Calculated properties

CaIrSn2(010) surface (Cmcm), slab: large | RPBE | adsorption energy of C by RPBE 3.75 eV | adsorption energy of CH3 by RPBE 0.98 eV | adsorption energy of C less that of CH3 by RPBE 2.77 eV
LiRhPd3Zn3 (R-3m) | RPBE (remark: +2.48 eV on another face) | adsorption energy of C by RPBE 2.88 eV